Computed values

According to DFT-r2SCAN, yttrium cobalt zinc boride (YCo₃ZnB) (P6/mmm) has a magnetic moment per atom of 0.37 μB per atom.
According to r²SCAN+rVV10, TcHICl$_6$ (P1, triclinic) has a magnetic moment per atom of 0.00 μB per atom.
According to LAK, cubic Laves phase HfV$_2$ (remark: in its own antiferromagnetic order) has a magnetic moment per atom of 0.00 μB per atom.
According to DFT-HSE06, CCoTS (Cu$_2$CoSnS$_4$) (Fmm2, orthorhombic) has a magnetic moment per atom of 0.00 μB per atom.
According to DFT-r2SCAN, Nb6MnIn (Pm-3) has a magnetic moment per atom of 0.06 μB per atom.
According to DFT-r2SCAN, the (101) face of Sc$_5$MnCu$_4$ (P4/mmm, tetragonal) (film thickness 12.5 Å) has a magnetic moment per atom of 0.28 μB per atom.
At the DFT-r2SCAN level, Sc2ZnIn2 (Amm2) shows a magnetic moment per atom of 0.14 μB per atom.
According to r²SCAN+rVV10, orthorhombic InS (Pnnm) has a magnetic moment per atom of 0.00 μB per atom.
At the r²SCAN+rVV10 level, ordered MoSe$_{1.5}$S$_{0.5}$ (P$\bar{6}$m2, hexagonal) shows a magnetic moment per atom of 0.00 μB per atom.
At the DFT-HSE06 level, SrCuBr$_4$ (I4/mcm, tetragonal) shows a magnetic moment per atom of 0.17 μB per atom.
According to DFT-PBEsol, CuCrO2 (P63/mmc) (spins up-up-down-down) has a magnetic moment per atom of 0.00 μB per atom.
At the DFT-r2SCAN level, VFeRu$_3$ (P$\bar{1}$, triclinic) shows a magnetic moment per atom of 0.00 μB per atom.
According to DFT-r2SCAN, EuBeH$_4$ (Pnma, orthorhombic) has a magnetic moment per atom of 1.17 μB per atom.
At the r²SCAN+U level, VAsO$_3$ (Pnma, orthorhombic) shows a magnetic moment per atom of 0.40 μB per atom.
At the DFT-r2SCAN level, Sc$_5$NCl$_8$ (C2/m, monoclinic) shows a magnetic moment per atom of 0.02 μB per atom.
At the DFT-PBEsol level, the (100) face of YMnVSi$_2$ (I$\bar{4}$m2, tetragonal) (film thickness 5.7 Å) (remark: doubtful: the cells may be in different spin or electronic states, so their differences needn't come from the stated change) shows a magnetic moment per atom of 0.39 μB per atom.
According to vdW-DF-cx, hematite (iron sesquioxide) (external pressure of 5 GPa) (remark: doubtful: the result may owe much to the strain of another method's geometry) has a magnetic moment per atom of 0.40 μB per atom. In experiments on Fe2O3 (α (hematite), R-3c) at ambient pressure, the saturation moment per atom is 0.002 μB (in a saturating field, along perpendicular to [111], weak ferromagnetic moment of canted antiferromagnet).
At the HSE06+D3 level, LiBeN (P63/mmc) shows a magnetic moment per atom of 0.00 μB per atom.
According to DFT-r2SCAN, La$_3$Co$_7$B$_2$ (C2/m, monoclinic) has a magnetic moment per atom of 0.29 μB per atom.
At the DFT-r2SCAN level, Mn$_2$Pt$_9$Cu (P4/mmm, tetragonal) shows a magnetic moment per atom of 0.00 μB per atom.
According to r²SCAN+rVV10, KPdScCl6 (P312) has a magnetic moment per atom of 0.00 μB per atom.
According to r²SCAN+rVV10, Rb$_2$PtCr$_2$Se$_4$ (Fmmm, orthorhombic) has a magnetic moment per atom of 0.00 μB per atom.
According to DFT-r2SCAN, Ba$_3$Ca$_2$Mg$_3$ (Immm, orthorhombic) has a magnetic moment per atom of 0.01 μB per atom.
At the DFT-r2SCAN level, Ba$_3$Fe$_{10}$SnO$_{20}$ (C2/m, monoclinic) shows a magnetic moment per atom of 0.00 μB per atom.
At the DFT-r2SCAN level, HfTa$_2$N$_2$Se$_2$ (P$\bar{3}$m1, trigonal) shows a magnetic moment per atom of 0.00 μB per atom.
At the DFT-r2SCAN level, ThNi$_5$ (P6/mmm, hexagonal) shows a magnetic moment per atom of 0.23 μB per atom.
According to DFT-r2SCAN, CoPt$_7$ (I4/mmm, tetragonal) has a magnetic moment per atom of 0.50 μB per atom.
According to r²SCAN+rVV10, TlIn$_3$F$_6$ (P4/mmm, tetragonal) has a magnetic moment per atom of 0.00 μB per atom.
At the r²SCAN+rVV10 level, Ba$_3$IrO$_6$ (P2$_1$/c, monoclinic) shows a magnetic moment per atom of 0.00 μB per atom.
At the DFT-r2SCAN level, V$_2$CSe (P6$_3$/mmc, hexagonal) shows a magnetic moment per atom of 0.00 μB per atom.
At the DFT-r2SCAN level, La$_5$Pd$_2$O$_{12}$ (C2/m, monoclinic) shows a magnetic moment per atom of 0.05 μB per atom.
According to vdW-DF2, half-Heusler MnPtSn (F-43m) has a magnetic moment per atom of 1.27 μB per atom. As measured, MnPtSn (F-43m) has a saturation moment per atom of 1.17 μB (C1b).